PuCa4Te5 (I4/mmm) / r2SCAN+rVV10 / mean Bader basin volume V_Bader of Ca 14.7 Å^3 / mean Bader basin volume V_Bader of Pu 24.5 Å^3 / mean Bader basin volume V_Bader of Te 47.2 Å^3
TcKF6 (P312) / r²SCAN / energy above the convex hull 22 meV atom⁻¹ / cohesive energy per atom 4.13 eV/atom / ρ 2.80 g cm⁻³
Ga3ReN20O56 (P1) / r2SCAN+rVV10 / calculated VBM–CBM gap 0.19 eV
zinc blende SnSi, carriers: electrons / PBEsol, with the gap widened to HSE06's / high-frequency dielectric constant with the band gap corrected to the HSE06 value 15.1 / total (electronic + ionic) dielectric constant with the gap shifted to that of HSE06 15.3
Te(10-10) [P3121] with a Zn2SnO4(010) [Imma] [spinel (110)] overlayer / r2SCAN+rVV10 / ideal work of separation (W_sep) 0.807 J/m^2 / d_min (film–substrate) 2.15 Å / dipole potential step across the interface -0.0199 eV
alpha-calcium fluoride, La(Ca)–Na(Ca) / HSE (remark: the host may rearrange around La_Ca–Na_Ca(-2); the host may rearrange around La_Ca(-2); some electrons of La_Ca(-2) may be the host's own; a lower state of La_Ca(-2) may be missing) / binding energy E_b (energy released on pairing) for n-type limit, E_F = E_c -0.36 eV
Be2Fe10Sc5Y (Imm2) / r²SCAN / formation energy per atom -0.09 eV/atom
SnTiSc (P4/nmm) / r²SCAN / electric field gradient (EFG) V_zz at scandium nuclei -1.77 ×10²¹ V/m² / EFG asymmetry parameter η at the Sc site 0.00 / Sc quadrupolar coupling constant C_Q (absolute value) 9.39 MHz / highest-frequency Sc NQR line 2.01 MHz / electric field gradient (EFG) V_zz at titanium nuclei 0.24 ×10²¹ V/m² / EFG asymmetry parameter η at the Ti site 0.00
Ga6HfSc (P4/mmm), neutral V(Ga) center (next to 8 Ga, 2 Hf and 2 Sc), 32 atoms per supercell, pure elements as reference / SOGGA (remark: doubtful: it includes the strain energy of another functional's geometry) / energy of formation 0.99 eV
Co2Fe (P-3m1) / r²SCAN / mean Bader charge on iron atoms 0.26 e / mean Bader charge on cobalt atoms -0.13 e
aluminum orthovanadate (C2/m) / r²SCAN / energy above the convex hull 11 meV atom⁻¹ / cohesive energy per atom 6.12 eV/atom / ρ 3.70 g cm⁻³
Bi2GaScS6 (Pm) / GGA-PBEsol (remark: without LO-TO splitting) / highest-frequency Γ mode without LO–TO splitting 343 cm^-1
In4Mg2Se3S5 (R3m) / r2SCAN+rVV10 / ρ 4.56 g cm⁻³ / E_hull (compound itself excluded from the hull) 23 meV atom⁻¹ / cohesive energy per atom 3.68 eV/atom
AlPt2Zr2Sb (I-42d) / HSE / calculated E_g (direct) 1.44 eV / calculated band-gap energy (incl. SOC) 1.32 eV / calculated smallest direct gap including spin–orbit coupling (SOC) 1.32 eV
ZnAu6 (R-3m) / r²SCAN / mean Bader basin volume V_Bader of Au 18.1 Å^3 / mean Bader basin volume V_Bader of Zn 11.6 Å^3
Ti2MnTe6 (C2/m) / r2SCAN+rVV10 / area-normalized exfoliation energy 21.6 meV/Å² / energy of exfoliation 91 meV atom⁻¹ / single-layer electronic density of states at the Fermi energy 0.35 per eV per atom / Φ_monolayer 4.95 eV / M_tot (monolayer) 3.32 μB per formula unit
L12 Pt3Ti / LDA / DOS within ~0.2 eV of E_F 0.436 states/eV per atom / mean magnitude of the group velocity on the Fermi surface 2.600 10⁵ m/s
GaRhTh (P-62m) / r²SCAN / root-mean-square Fermi velocity 0.39 ×10⁶ m/s / Allen–Dynes logarithmically averaged phonon energy 12 meV / ħω̄_2 13 meV / EPC constant λ × second moment of the phonon energy ⟨ω²⟩ 80 meV² / energy below which phonons contribute 50% of the EPC constant λ 12 meV / phonon cutoff energy 26 meV
Cr2MnSe4 (Fd-3m) / r²SCAN / effective density of states at the valence band edge at 300 K 7.7e+19 cm^-3 / spacing between the uppermost valence band and the next one of like spin 0.00 eV / absolute energy difference between the majority- and minority-spin VBMs 1.05 eV
Ga4B6O15 (R3) / r²SCAN / largest phonon frequency in the Brillouin zone 1462 cm^-1 / maximum ω_LO(Γ) 1462 cm^-1 / phonon band centre 586 cm^-1 / Θ_D from the first moment of the phonon DOS 1125 K / largest gap in the phonon spectrum 178 cm^-1 / zero-point energy (ZPE) 109.0 meV atom⁻¹
Hg2TeSe (I-42d) / r2SCAN+rVV10 / absorptance averaged over the solar spectrum in the opaque limit 66 % / visible light transmittance of a 10 nm film 38 % / width of the energy range where the principal components of Re ε differ in sign 0.00 eV / mean imaginary part of the interband dielectric function from 800 to 2500 nm 4.7
LaHBr2 (R3m) / optB88-vdW / compression modulus 28 GPa
ZnCa2NSb (P4/mmm) / PET-MAD-S 1.6 (machine-learned potential) / lowest zone-centre optic mode frequency (negative when imaginary) 66.73 cm^-1
amorphous Ca2La2O5/GaN / r2SCAN with hybrid band edges (remark: a learned potential made the glass) / valence band offset (barrier for holes) 0.315 eV